{"compound": "FrAsTeO6", "space_group": "P312", "system": "neutral Li interstitial, 27-atom cell, from the pure elements", "method": "DFT (r2SCAN)", "remark": "doubtful: the cell's symmetry or starting geometry may have kept it from a lower structure", "ΔE_f [eV]": 1.06}
{"compound": "Y3CuGa3Si2", "space_group": "P-62m", "method": "DFT (r2SCAN)", "shortest Cu–Ga bond length [Å]": 2.65, "shortest Ga–Si bond length [Å]": 2.69, "shortest Y–Cu bond length [Å]": 2.79}
{"compound": "HfZr3N", "space_group": "Pmn21", "method": "DFT (r2SCAN)", "shear elastic modulus [GPa]": 64, "elastic modulus [GPa]": 165}
{"compound": "MgCd2Te3", "space_group": "Cc", "system": "interstitial H, in the growth that favours it most", "method": "r2SCAN+rVV10 with HSE06 band edges", "defect formation energy at mid-gap [eV]": 2.10}
{"compound": "InPt2Sc4", "space_group": "P63/mmc", "method": "DFT (r2SCAN)", "partial DOS of Sc 3d states at E_F per eV and Sc atom": 0.71, "partial DOS of Pt 5d states at E_F per eV and Pt atom": 0.12, "partial DOS of In 5s states at E_F per eV and In atom": 0.027, "partial DOS of In 5p states at E_F per eV and In atom": 0.46}
{"compound": "Mg5Al6O14", "space_group": "Pmma", "method": "DFT (r2SCAN)", "crystal density [g cm⁻³]": 3.57, "formation energy ΔE_cp relative to the most competing phases [meV/atom]": 44, "atomization energy per atom [eV per atom]": 5.96}
{"compound": "sperrylite (platinum diarsenide)", "system": "Se at the As position", "method": "r2SCAN with HSE06 band edges", "remark": "further charges may be stable", "(+1/0) level relative to the valence band maximum [eV]": 0.61, "(+1/0) level's depth below the conduction band minimum [eV]": 0.00}
{"compound": "AlGd3O6", "space_group": "Cmc21", "method": "hybrid DFT (HSE06)", "calculated electronic band gap [eV]": 5.81}
{"compound": "AlGa3", "space_group": "Cmmm", "method": "DFT (r2SCAN)", "volume per atom [Å³/atom]": 17.1}
{"compound": "MgN5Zr4 (001) surface", "space_group": "I4/m", "method": "the study of adsorption in HSE06 (starting from r2SCAN's structures)", "HSE06 ΔE_ads(H) [eV]": -0.08, "HSE06 ΔE_ads(S) [eV]": -0.96, "E_ads(H) − E_ads(S) (HSE06) [eV]": 0.87}
{"compound": "LaPt2Sc", "space_group": "Amm2", "method": "DFT (r2SCAN)", "volume per atom [Å³/atom]": 22.0}
{"compound": "GaIrS3", "space_group": "P21/m", "method": "hybrid DFT (HSE06)", "calculated band gap of the monolayer [eV]": 2.11}
{"compound": "SnSi5C4Ge2", "space_group": "P3m1", "method": "DFT (PBEsol)", "wavenumber of the lowest-lying optical phonon at the Brillouin zone centre (negative if imaginary) [cm-1]": 36.28}
{"compound": "GaMgY", "space_group": "P-62m", "system": "electron carriers", "method": "HSE06 with spin–orbit coupling", "Seebeck coefficient α for a doping density of 1e+18/cm³ at room temperature [μV K⁻¹]": -11, "Seebeck coefficient α for a doping density of 1e+19/cm³ at room temperature [μV K⁻¹]": -11, "Seebeck coefficient α for a doping density of 1e+20/cm³ at room temperature [μV K⁻¹]": -12, "Seebeck coefficient α for a doping density of 1e+21/cm³ at room temperature [μV K⁻¹]": -21}
{"compound": "hexagonal Si3N4(10-10)/WC(10-11)", "method": "r2SCAN+rVV10", "remark": "this method missed its lab check", "film material's bulk static relative permittivity normal to the interface": 7.77, "optical permittivity ε_opt of the film material (bulk crystal, along the film normal)": 4.01}
{"compound": "Zr6ZnIn5", "space_group": "Cmmm", "method": "DFT (r2SCAN)", "volume per atom [Å³/atom]": 21.4}
{"compound": "AsCu4La2P3", "space_group": "P-4m2", "method": "DFT (r2SCAN)", "band center ε_4s − E_F of occupied As states [eV]": -11.58, "As 4p PDOS per atom integrated over occupied states": 3.7, "band center ε_4p − E_F of occupied As states [eV]": -4.25, "P 3p PDOS per atom integrated over occupied states": 4.0, "band center ε_3p − E_F of occupied P states [eV]": -4.21}
{"compound": "BiGaIn2S6", "space_group": "P21/m", "system": "Bi vacancy", "method": "r2SCAN+rVV10 with HSE06 band edges", "no. of unpaired e⁻ (charge +3)": 0.00, "no. of unpaired e⁻ (charge +2)": 1, "no. of unpaired e⁻ (charge +1)": 0.00, "no. of unpaired e⁻ (charge -1)": 0.00, "no. of unpaired e⁻ (charge -3)": 0.00}
{"compound": "Ge7Sn", "space_group": "P-43m", "method": "DFT (r2SCAN)", "crystal density [g cm⁻³]": 5.35, "formation energy ΔE_cp relative to the most competing phases [meV/atom]": 35, "atomization energy per atom [eV per atom]": 3.77, "density of states at the Fermi energy [per eV per atom]": 0.01}
{"compound": "BaTi(PO4)2", "space_group": "C2/m", "system": "holes", "method": "HSE06 with spin–orbit coupling", "maximum PF/τ at room temperature [×10¹⁰ W/(m K² s)]": 15, "maximum PF/τ at 600 K [×10¹⁰ W/(m K² s)]": 27, "maximum PF/τ at 900 K [×10¹⁰ W/(m K² s)]": 33}
{"compound": "Ta3C", "space_group": "R-3m", "method": "DFT (r2SCAN)", "elastic modulus c11 [GPa]": 428, "elastic modulus c12 [GPa]": 181, "elastic modulus c13 [GPa]": 127, "elastic modulus c33 [GPa]": 465, "elastic modulus c44 [GPa]": 35.3, "elastic modulus c14 [GPa]": 62.4}
{"compound": "AlGa3InIrNd", "space_group": "Fmmm", "method": "DFT (PBEsol)", "remark": "not the ground state", "electronic DOS in a window of about ±0.4 eV centered on the Fermi energy [states/eV per atom]": 0.995, "electron spin polarization in an energy window around E_F [%]": 68.63, "largest on-site spin moment [μ_B]": 2.998, "E_mix (ref. NdIrInGa4 and NdIrInAl4, both P4/mmm) [meV/atom]": 0.053}
{"compound": "MnS10Ti5", "space_group": "P-3m1", "method": "r2SCAN+rVV10", "plasma energy ħω_p [eV]": 1.29, "root mean square (RMS) electron velocity on the Fermi surface [×10⁵ m/s]": 2.35, "interconnect figure of merit ρλ [×10⁻¹⁶ Ω m²]": 76.9, "ω_p,min [eV]": 0.35, "maximum Drude plasma frequency [eV]": 1.56, "ρλ product along the best axis [×10⁻¹⁶ Ω m²]": 53.3}
{"compound": "Ba3In5", "space_group": "P63/mmc", "method": "DFT (r2SCAN)", "lattice parameter a [Å]": 6.386, "unit-cell edge length c [Å]": 15.46}
{"compound": "Fe4IrNb", "space_group": "F-43m", "method": "DFT (r2SCAN)", "d_NN(Fe–Fe) [Å]": 2.39, "shortest Fe–Ir bond length [Å]": 2.81, "shortest Nb–Fe bond length [Å]": 2.81}
{"compound": "C3V4", "space_group": "Cmmm", "method": "DFT (PBEsol)", "formation energy [eV per atom]": -0.57}
{"compound": "beta′-AgZn", "space_group": "Pm-3m", "method": "DFT (r2SCAN)", "scattering efficiency of the strongest Raman line [×10⁻⁹ per cm per sr]": 0, "differential Raman cross section per unit volume summed over all lines [×10⁻⁹ per cm per sr]": 0}
{"compound": "carborundum (SiC)", "system": "Fe interstitial migration, 3C, q=+2", "method": "DFT (r2SCAN)", "remark": "At the highest saddle the closed shell isn't the lowest electronic state; If the spin changes on the way, to 4 unpaired electrons, the barrier in r2SCAN could be as low as 2.76 eV; If the spin changes on the way, to 4 unpaired electrons, the barrier in HSE06 could be as low as 2.55 eV; If the spin changes on the way, to 2 unpaired electrons, the barrier in r2SCAN in the smaller cell could be as low as 2.86 eV; this method missed its lab check", "barrier to long-range migration in 3D [eV]": 3.44}
{"compound": "film of VIr3(110) on InSb(110)", "method": "r2SCAN+rVV10 with HSE06 band edges", "remark": "this method failed a lab check: a barrier's change between two metals on one substrate", "Schottky barrier height for electrons [eV]": -0.176, "Schottky barrier height for holes [eV]": 0.265}
{"compound": "AsB2N", "space_group": "P-4m2", "method": "PET-OMat-S (machine-learned potential)", "wavenumber of the lowest-lying optical phonon at the Brillouin zone centre (negative if imaginary) [cm-1]": 306.7}
{"compound": "AsO3Sc", "space_group": "R3m", "system": "Ge at the As position, 1 in 7", "method": "DFT (r2SCAN)", "remark": "doubtful: two programs disagree under PBEsol", "largest on-site spin moment [μ_B]": 0.342}
{"compound": "NO5ScY2Zr", "space_group": "P-6m2", "method": "DFT (r2SCAN)", "total magnetic moment per atom [Bohr magnetons per atom]": 0.00}